Simulation summary

Ni4PtZr [F-43m, cubic] by r²SCAN (remark: metallic, and in good metals electrons carry most of the heat) => Pugh's ratio B/G 2.09, longitudinal wave velocity 5.60 km s⁻¹, S-wave velocity VS 3.02 km s⁻¹, average speed of sound 3.37 km s⁻¹, Debye temperature θD 430 K, glass limit of κ_lat 1.2 W m⁻¹ K⁻¹